Computed values

Ta3Cu4 (space group I4/mmm) | MS-B86bl | conventional cell volume 199.6 Å³ | number of formula units Z 2
LaAs2 (space group P21/m) | MACE-MPA-0 (machine-learned potential) | conventional cell volume 147.0 Å³ | number of formula units Z 2
Ga3AlN4 (space group I-42m) | DFT-PBEsol | cell volume V 178.4 Å³ | number of formula units Z 2 | volume per atom 11.15 Å³
Y4PoTe5 (space group Cm) | r²SCAN+rVV10 | unit cell volume (Z = 2) 697.8 Å³ | volume per atom 34.89 Å³
Sc2AlInN4 (space group Cmmm) | optB88-vdW | unit cell volume 180.2 Å³ | number of atoms in the cell 16 | volume per atom 11.26 Å³
BiAsSe3 (space group R3m) | rev-vdW-DF2 | conventional cell volume (hexagonal axes, Z = 3) 389.2 Å³
Sc2SnSe4 (space group Pnma) | r²SCAN+rVV10 | volume of the conventional unit cell 677.9 Å³ | number of formula units Z 4
Sr2SnF8 (space group C2/m) | DFT (LDA) | conventional cell volume 326.2 Å³ | number of formula units Z 2
PmTb2In3Te6 (space group C2/m) | r²SCAN+rVV10 | unit cell volume 808.1 Å³ | number of formula units Z 2
TiVGaC (space group P-3m1) | DFT-r2SCAN | cell volume V 101.4 Å³ | number of formula units Z 2
Cu3PSe3S (space group Pmn2_1) | DFT-r2SCAN | cell volume (Z = 2) 312.6 Å³
BiRhO4 (space group I41md) | DFT-r2SCAN | unit cell volume (Z = 4) 295.4 Å³ | volume per atom 12.31 Å³
In2Al5As4Sb3 (space group R3m) | DFT-PBEsol | volume of the unit cell (hexagonal axes, Z = 3) 1130 Å³
Ga3AlP4 (space group P-4m2) | DFT-r2SCAN | volume of the conventional unit cell 162.4 Å³ | number of atoms in the cell 8
AuAg4Zn4 (space group I4/mmm) | mBEEF | volume of the unit cell 284.4 Å³ | number of atoms in the cell 18 | volume per atom 15.80 Å³
Zr3Ni4Sb2As2 (space group I-42m) | DFT-r2SCAN | volume of the unit cell 412.9 Å³ | number of formula units Z 2
Ba2Sn(BO3)2 (space group C2/m) | DFT-r2SCAN | cell volume V (22 atoms) 322.3 Å³
LiCuCrF6 (space group P4_2nm) | PBE+U | unit-cell volume (Z = 2) 203.6 Å³ | volume per atom 11.31 Å³
LiSc2NbN4 (space group Fmm2) | DFT-HSE06 | unit-cell volume 346.9 Å³ | number of atoms in the cell 32 | volume per atom 10.84 Å³
Ga4N3P (space group P3m1) | GFN1-xTB (tight binding) | unit cell volume (Z = 1) 124.4 Å³
CoAl2S4 (space group I-42m) | r²SCAN+rVV10 | unit cell volume 282.5 Å³ | number of formula units Z 2
TaW (space group Cmmm) | MACE-MPA-0 (machine-learned potential) | volume of the unit cell 67.95 Å³ | number of formula units Z 2
SrMgIn4Pd2 (space group Immm) | DFT-r2SCAN | conventional cell volume (16 atoms) 369.7 Å³ | volume per atom 23.11 Å³
ordered Cd0.5Zn0.5S (space group P3m1) | DFT-PBEsol | cell volume V (4 atoms) 87.84 Å³ | volume per atom 21.96 Å³